First-principles data

Within harmonic phonons (r2SCAN+U, with PBE+U's Born charges), MgMoF6 (R-3) is found to have a vibrational entropy at 298 K by r2SCAN+U of 188.0 J/(mol K), a lowest phonon among the waves that double the cell (negative if imaginary) by r2SCAN+U of 66 cm⁻¹, a ratio of the lowest phonon gap's upper edge to its lower (1 if there is no gap) by r2SCAN+U of 1.1, a highest phonon at Γ without the LO shift by r2SCAN+U of 647 cm⁻¹, a most imaginary phonon (negative, or 0 if there is none) by r2SCAN+U of 0 cm⁻¹ and a lowest optical phonon at Γ (negative if imaginary) by r2SCAN+U of 107 cm⁻¹.
Within GGA-PBEsol, La4Sb3P (Pm-3m) is found to have a mean linear thermal expansion coefficient at 300 K of 11.92 10⁻⁶/K, a mean Grüneisen parameter at 300 K of 1.734, a heat capacity at constant pressure at 300 K of 197.52 J/(mol K) and an entropy at 298.15 K of 333.04 J/(mol K).